First-principles data

* orthorhombic Ru3Fe3NbTa2Ti3 [Cmm2]: r²SCAN unit cell volume (24 atoms) 347.9 Å³, volume per atom 14.50 Å³
* triclinic Mg2TlSbO6 [P-1]: r2SCAN+rVV10 unit cell volume (Z = 2) 243.0 Å³
* orthorhombic LaTeO [Cmce]: PBE unit cell volume (Z = 8) 573.4 Å³
* orthorhombic Mo3Ta2 [Fmmm]: PBE unit cell volume (20 atoms) 334.0 Å³
* trigonal MoHf2C3 [P-3m1]: PET-OMat-S (machine-learned potential) unit cell volume (Z = 1) 70.12 Å³
* orthorhombic Mg3SnSeTe3 [Pmm2]: AM05 unit cell volume 276.7 Å³, number of formula units Z 1
* cubic InCa3 [Fm-3m]: PET-MAD-S 1.6 (machine-learned potential) unit cell volume 514.5 Å³, number of atoms in the cell 16
* Rb3SbSe4 [I-42m]: PBE unit cell volume 777.5 Å³, number of atoms in the cell 16, volume per atom 48.59 Å³
* K3RbBeSb2 [R3m]: r2SCAN+D3(BJ) unit cell volume (hexagonal axes, Z = 3) 850.7 Å³
* orthorhombic LaBaGe2 [Cmcm]: HSE06 unit cell volume 482.8 Å³, number of formula units Z 4
* orthorhombic NbTa2VO8 [Cmm2]: SevenNet-0 (machine-learned potential) unit cell volume (24 atoms) 289.7 Å³
* rhombohedral Al4IrPt3 [R3]: r2SCAN+rVV10 unit cell volume (hexagonal axes) 343.0 Å³, number of atoms in the cell 24
* CuInTe2 [Pmn21]: PBEsol unit cell volume 237.4 Å³, number of formula units Z 2
* hexagonal cadmium selenide: CHGNet 0.3.0 (machine-learned potential) unit cell volume 119.8 Å³, number of formula units Z 2
* monoclinic AuBi3S5 [C2/m]: r2SCAN+rVV10 unit cell volume 902.9 Å³, number of formula units Z 4
* cubic Zn2Ge3O8 [P4332]: HSE06 unit cell volume 556.9 Å³, number of atoms in the cell 52